Computed values

Rh10As4P (R-3m) was studied in r²SCAN, where its λ at the reflectance dip equals 440 nm and its dip reflectance equals 37 %.